Calculated properties

## AsCdGaS [R3m]
r2SCAN+SOC results
remark: The undoped crystal's own electrons and holes change the coefficient by 10 μV/K or more up to 10¹⁸ per cm³ at 900 K, and the second set's often at heavier doping and lower temperature too. Those values hang on the gap, and on giving electrons and holes the same relaxation time. r2SCAN usually makes a gap too narrow. HSE06 gives these bands a gap of 1.30 eV
σ/τ at zero doping and T = 600 K: 0.00037 ×10¹⁸ per Ω m s
σ/τ at zero doping and T = 900 K: 0.014 ×10¹⁸ per Ω m s

## calcium magnesium bismuth antimonide Ca₂MgBiSb [Cmc2₁]
HSE06+SOC results
σ/τ at zero doping and T = 300 K: 0.0011 ×10¹⁸ per Ω m s
σ/τ at zero doping and T = 600 K: 0.090 ×10¹⁸ per Ω m s
σ/τ at zero doping and T = 900 K: 0.49 ×10¹⁸ per Ω m s